Computed values

Within DFT (r2SCAN), monoclinic ZnAlGeN$_3$ (P2$_1$, #4) is found to have a volume of the unit cell of 132.6 Å³ and a number of formula units Z of 2.
cubic PdSe$_2$ (Fd$\bar{3}$m, #227) was studied in rVV10, where its volume of the conventional unit cell (Z = 16) equals 1147 Å³.
Within DFT (PBEsol), ZrFe4Si2 (P42/mnm) is found to have a volume of the conventional unit cell (Z = 2) of 171.4 Å³.
tetragonal BaIr$_2$GeSi (P4/nmm, #129) was studied in DFT (r2SCAN), where its cell volume V equals 208.8 Å³, its number of atoms in the cell equals 10 and its volume per atom equals 20.88 Å³.
Within DFT (PBEsol), orthorhombic Li$_2$AgAuHfS$_4$ (I222, #23) is found to have a unit-cell volume (Z = 2) of 382.1 Å³.
Within DFT (PBEsol), tetragonal Zn$_5$S$_2$Se$_2$Te (I4mm, #107) is found to have a cell volume of 390.6 Å³, a number of atoms in the cell of 20 and a volume per atom of 19.53 Å³.
Au3C (R-3m) was studied in hybrid DFT (HSE06), where its unit-cell volume (hexagonal axes) equals 230.7 Å³ and its number of formula units Z equals 3.
hexagonal SrLiP (P6$_3$/mmc, #194) was studied in DFT (LDA), where its cell volume (6 atoms) equals 125.5 Å³.